Computed values

Ni5Se8 (space group F-43m) | r2SCAN+rVV10, with independent particles | extinction coefficient κ of the film at a wavelength of 193 nm: 1.19 | 193 nm refractive index (RI) of the film: 1.74